formula, symmetry, functional, CIELAB lightness L*, "CIELAB a* (+ red, − green)", "CIELAB b* (+ yellow, − blue)", C* value in CIELAB color space
hexagonal TiTaInC (titanium tantalum indium carbide), "P-6m2, hexagonal", r2SCAN, 74, -1, -2, 3
BaIn2Si2, Cmcm, r2SCAN, 78, 0.00, -4, 4
tetragonal ordered BaMg₀.₅Zn₃.₅, "P-4m2, tetragonal", r2SCAN, 81, 7, 1, 7
tetragonal La₂RhZn₄Ga₃ intermetallic, "P-4m2, tetragonal", r2SCAN, 80, 1, 5, 5
tetragonal Ir₅CuGa₄ intermetallic, "P4/mmm, tetragonal", r2SCAN, 75, 2, 2, 3
rhombohedral La₂SnTe (lanthanum tin telluride), "R-3m, rhombohedral", r2SCAN+rVV10, 67, 0.00, 1, 1
monoclinic CaMg₉Ga₃ intermetallic, "C2/m, monoclinic", r2SCAN, 91, 0.00, 0.00, 0.00
orthorhombic La₂Ir intermetallic, "Pnma, orthorhombic", r2SCAN, 72, 1, -4, 4
Sr2PtCuIn4, Amm2, r2SCAN, 78, -1, 0.00, 1
CaHfIr2Al, I-4m2, r2SCAN, 73, 4, -3, 5
orthorhombic Y₅RhPd₂ intermetallic, "Pbam, orthorhombic", r2SCAN, 76, 3, 16, 16
orthorhombic CaMgCu intermetallic, "Cmcm, orthorhombic", r2SCAN, 90, 0.00, 4, 4
RhIr4Al5, P4/mmm, r2SCAN, 72, 1, 5, 5
Sc3Ag2Zn3, P-62m, r2SCAN, 81, 0.00, 12, 12
hexagonal La₃Mg₃IrAu₂ intermetallic, "P-62m, hexagonal", r2SCAN, 80, 5, 9, 11
tetragonal BaNi₂In₂ intermetallic, "P4/nmm, tetragonal", r2SCAN, 80, 0.00, 6, 6
orthorhombic Hg₂ZnO₃ (mercury zinc oxide), "Cmc2₁, orthorhombic", r2SCAN, 50, 1, 1, 1
YScPt2, P4/mmm, r2SCAN, 76, -1, 22, 22
tetragonal BaPdGa₂Ge (barium palladium gallium germanide), "I4mm, tetragonal", r2SCAN, 79, 2, 0.00, 2
tetragonal HfCoAs₂ (hafnium cobalt arsenide), "P4/nmm, tetragonal", r2SCAN, 80, 1, 2, 3
tetragonal CaPt₂Zn₉ intermetallic, "I4₁/amd, tetragonal", r2SCAN, 84, 3, 7, 8
rhombohedral CrSbSe₂, "R-3m, rhombohedral", r2SCAN, 74, 0.00, 5, 5
orthorhombic CaAgAl₄ intermetallic, "Cmcm, orthorhombic", r2SCAN, 86, 0.00, -1, 1
tetragonal PdPtCuAu intermetallic, "P4mm, tetragonal", r2SCAN, 83, 1, 5, 6
V5RuGa2, P-4m2, r2SCAN, 82, 0.00, 0.00, 0.00
Zr4Co4Si7, I4/mmm, r2SCAN, 73, 0.00, 0.00, 0.00
ScCuB4, Pbam, r2SCAN, 70, 3, 0.00, 3
orthorhombic Ag₃Al intermetallic, "Imm2, orthorhombic", r2SCAN, 84, 8, 1, 8
tetragonal Ru₅Ga₄Ge (ruthenium gallium germanide), "P4/mmm, tetragonal", r2SCAN, 66, -5, -12, 13
Y4RuPt3, P4/mmm, r2SCAN, 78, 1, 14, 14
orthorhombic CaIrIn₄ intermetallic, "Pmma, orthorhombic", r2SCAN, 83, -2, 0.00, 2
tetragonal CsCd₄Sb₃ (cesium cadmium antimonide), "P4/mmm, tetragonal", r2SCAN+rVV10, 75, 0.00, -2, 2